Formula	Space group	Functional	Result
GaNi2Y5	I4/mcm, no. 140	r2SCAN	elastic constant (C11) 80.8 GPa; elastic constant (C12) 63.2 GPa; elastic constant (C13) 48.4 GPa; elastic constant (C33) 81.1 GPa; elastic constant (C44) 23.2 GPa; elastic constant (C66) 21.7 GPa
Bi2Sc6SbSe3	C2/m, no. 12	r2SCAN	elastic constant (C11) 162 GPa; elastic constant (C12) 30.8 GPa; elastic constant (C13) 32.6 GPa; elastic constant (C22) 127 GPa; elastic constant (C23) 61.1 GPa; elastic constant (C33) 131 GPa